Calculated properties

Ag4Au5 (I4/mmm, tetragonal)
functional: DFT (r2SCAN)
reflectance (450 nm): 37 %
reflectance (550 nm): 88 %
reflectance (633 nm): 93 %
reflectance (650 nm): 93 %

Ag4Au5Zn (P4/mmm, tetragonal)
functional: DFT (r2SCAN)
reflectance (450 nm): 53 %
reflectance (550 nm): 81 %
reflectance (633 nm): 92 %
reflectance (650 nm): 92 %

Heusler Cu2ZrAl (Fm-3m, cubic)
functional: DFT (r2SCAN)
reflectance (450 nm): 36 %
reflectance (550 nm): 44 %
reflectance (633 nm): 52 %
reflectance (650 nm): 52 %

CoGe (P6/mmm)
functional: DFT (r2SCAN)
reflectance (450 nm): 40 %
reflectance (550 nm): 46 %
reflectance (633 nm): 59 %
reflectance (650 nm): 59 %

LaPt2Ge2 (P21/m, monoclinic)
functional: DFT (r2SCAN)
reflectance (450 nm): 43 %
reflectance (550 nm): 43 %
reflectance (633 nm): 53 %
reflectance (650 nm): 54 %

LaZrIr2Zn (I-4m2, tetragonal)
functional: DFT (r2SCAN)
reflectance (450 nm): 50 %
reflectance (550 nm): 50 %
reflectance (633 nm): 53 %
reflectance (650 nm): 52 %

TiRh5 (Cmmm, orthorhombic)
functional: DFT (r2SCAN)
reflectance (450 nm): 70 %
reflectance (550 nm): 69 %
reflectance (633 nm): 72 %
reflectance (650 nm): 72 %

Y3Cu4Zn4 (Immm, orthorhombic)
functional: DFT (r2SCAN)
reflectance (450 nm): 49 %
reflectance (550 nm): 72 %
reflectance (633 nm): 78 %
reflectance (650 nm): 78 %

HfTiAg2Ge4 (P4mm)
functional: DFT (r2SCAN)
reflectance (450 nm): 54 %
reflectance (550 nm): 59 %
reflectance (633 nm): 60 %
reflectance (650 nm): 61 %

PdIr3Se8 (C2/m, monoclinic)
functional: r2SCAN+rVV10
reflectance (450 nm): 39 %
reflectance (550 nm): 43 %
reflectance (633 nm): 46 %
reflectance (650 nm): 47 %

Zr4CoBi (P21/m, monoclinic)
functional: DFT (r2SCAN)
reflectance (450 nm): 50 %
reflectance (550 nm): 51 %
reflectance (633 nm): 51 %
reflectance (650 nm): 51 %

YIrCuSi2 (I-4m2)
functional: DFT (r2SCAN)
reflectance (450 nm): 41 %
reflectance (550 nm): 47 %
reflectance (633 nm): 52 %
reflectance (650 nm): 54 %